First-principles data

Within r2SCAN+D4, orthorhombic BiThO₃(IO₃) [Pca2₁, #29] is found to have a total spin moment of 0.00 μB/formula unit.

hexagonal NaSc₂Al₇C₇ [P6̄m2, #187] was studied in r2SCAN, where its total spin moment equals 0.00 μB/formula unit.

Within HSE06+D3, triclinic Au₄InSb₄P₈F₄₇ [P1, #1] is found to have a total spin moment of 0.00 μB/formula unit.

orthorhombic BaCa₂RhO₅ [Immm, #71] was studied in r2SCAN, where its total spin moment equals 0.00 μB/formula unit.

hexagonal CePt₂Zn₃ [P6/mmm, #191] was studied in PBEsol (remark: doubtful; another spin order may be lower), where its total spin moment equals 0.58 μB/formula unit.

skutterudite BaFe₄Sb₁₂ was studied in r2SCAN+rVV10 (remark: other calculations of this phase find no net moment), where its total spin moment equals 1.99 μB/formula unit.

Within PBE, monoclinic K₂Sn₂S₅ [C2/c, #15] is found to have a total spin moment of 0.00 μB/formula unit.

tetragonal FeSb₂ [I4/mcm, #140] was studied in PBE, where its total spin moment equals 0.00 μB/formula unit.

monoclinic YRu₂VO₇ [C2/c, #15] was studied in PBE+U, where its total spin moment equals 0.00 μB/formula unit.

Cr4NiGa3 [P-4m2] was studied in r2SCAN, where its total spin moment equals 0.00 μB/formula unit.

Within r2SCAN, tetragonal TiNb₂Ga [P4₂/mmc, #131] is found to have a total spin moment of 0.00 μB/formula unit.

Pr2Rh3Ge [R-3m] was studied in r2SCAN (remark: 4f moments left out), where its total spin moment equals 0.00 μB/formula unit.

Within r2SCAN, cubic NiCo₂S₄ [Fd3̄m, #227] is found to have a total spin moment of 0.00 μB/formula unit.

trigonal LuSc₂P₃ [P3̄m1, #164] was studied in r2SCAN, where its total spin moment equals 0.00 μB/formula unit.

Within r2SCAN, tetragonal Zn₃Al [P4/mmm, #123] is found to have a total spin moment of 0.00 μB/formula unit.

Within r2SCAN, LiNiSn [P63/mmc] is found to have a total spin moment of 0.00 μB/formula unit.

Within r2SCAN, Hf3SiO8 [I-42m] is found to have a total spin moment of 0.00 μB/formula unit.

FeSbS [P21/c] was studied in r2SCAN, where its total spin moment equals 0.00 μB/formula unit.

triclinic Y₄PtO₄(PO₄)₃ [P1, #1] was studied in r2SCAN (remark: the magnetic order is undecided), where its total spin moment equals 1.00 μB/formula unit.

Ti₃SiC₂ MAX phase was studied in rev-vdW-DF2, where its total spin moment equals 0.00 μB/formula unit.

orthorhombic SiAs₂ [Pbam, #55] was studied in r2SCAN+rVV10, where its total spin moment equals 0.00 μB/formula unit.

Within r2SCAN, rhombohedral Mn₄Ni₄PtZn [R3̄m, #166] is found to have a total spin moment of 19.36 μB/formula unit.

orthorhombic Ba₂Ni₂Sn₃Sb [Pmma, #51] was studied in r2SCAN, where its total spin moment equals 0.00 μB/formula unit.

hexagonal Sc₂Mg₂Hf [P6₃/mmc, #194] was studied in r2SCAN, where its total spin moment equals 0.00 μB/formula unit.